First-principles data

At the PBEsol, quasi-harmonic to first order, at constant pressure, with the electrons' part, if any level, CLu2Sb (P6_3/mmc, #194) shows a heat capacity at constant pressure at 300 K by PBEsol of 91.6 J/(mol K).